Computed values

With PBEsol+D3(BJ), we obtain for GaInAg2Te4 (#82) a cell volume of 482.0 Å³, a number of formula units Z of 2 and a volume per atom of 30.12 Å³.